LDA predicts that SrSnS2 [R-3m] (on the lattice of SrPbS2) has a frequency of the lowest Γ-point optical mode (negative values denote imaginary frequencies) of 64.37 cm⁻¹.
LDA predicts that rock-salt MgSe [Fm-3m] (+3.6% uniaxial strain along [001], other dimensions held) has a frequency of the lowest Γ-point optical mode (negative values denote imaginary frequencies) of 122.5 cm⁻¹, an average ε∞ of 6.743, an orientationally averaged refractive index in the long-wavelength limit of 2.597 and an optical anisotropy Δn (ne − no) of 0.023. As measured, unstrained MgSe (rock salt, Fm-3m) has an electronic permittivity of 5.9 and a refractive index of 2.44 (at 589 nm).
MACE-MPA-0+D3(BJ) (machine-learned potential) predicts that GdVO4 [P4/nbm] (-2% uniaxial strain along [110]) has a frequency of the lowest Γ-point optical mode (negative values denote imaginary frequencies) of 67.27 cm⁻¹.
r2SCAN gives Hg₂S₃Te₃Zn₄ [P3m1, #156] a frequency of the lowest Γ-point optical mode (negative values denote imaginary frequencies) of 10.28 cm⁻¹.
PBEsol predicts that BaCuSn [Imm2, #44] has a frequency of the lowest Γ-point optical mode (negative values denote imaginary frequencies) of 58.76 cm⁻¹, an electron-phonon coupling strength λ of 0.273 and an electron mean free path λ (300 K) of 10.08 nm.
rVV10 predicts that carbon monoxide [Pnma, #62] has a frequency of the lowest Γ-point optical mode (negative values denote imaginary frequencies) of 40.16 cm⁻¹.
HSE06 gives Ca₄Se₅Sr₂Te [C2, #5] (under +1.12% shear between [100] and [010]) a frequency of the lowest Γ-point optical mode (negative values denote imaginary frequencies) of 82.25 cm⁻¹.
PBEsol gives Au₂CuIn₂Pd [C2, #5] a frequency of the lowest Γ-point optical mode (negative values denote imaginary frequencies) of 33.04 cm⁻¹, an electron-phonon coupling strength λ of 0.537 and an electron mean free path λ (300 K) of 6.702 nm.
r2SCAN predicts that MgSe₄V₂ [C2/m, #12] (remark: doubtful: a missing or small moment may come from starting with too little spin, or none) has a frequency of the lowest Γ-point optical mode (negative values denote imaginary frequencies) of 93.80 cm⁻¹.
MACE-MPA-0 (machine-learned potential) gives Ir2NiCoAl4 [Cmmm] a frequency of the lowest Γ-point optical mode (negative values denote imaginary frequencies) of 101.6 cm⁻¹.
r2SCAN+D3(BJ) predicts that Cu₂O₄ScY [P-3m1, #164] has a frequency of the lowest Γ-point optical mode (negative values denote imaginary frequencies) of 42.02 cm⁻¹, an average ε∞ of 5.107, an orientationally averaged refractive index in the long-wavelength limit of 2.260 and an optical anisotropy Δn (ne − no) of -0.174.
HSE06 predicts that Cs₂I₄Se [I4/mmm, #139] has a frequency of the lowest Γ-point optical mode (negative values denote imaginary frequencies) of 18.04 cm⁻¹.